[r2SCAN] thortveitite-type Mg2As2O7 (space group C2/m): bulk modulus = 116 GPa